Computed values

zinc blende ZnO, (110) facet, 9.7 Å slab
functional: DFT-LDA
surface electron affinity: 5.15 eV
experiment: ZnO (P63mc): surface electron affinity 4.17 eV (conduction band minimum relative to vacuum)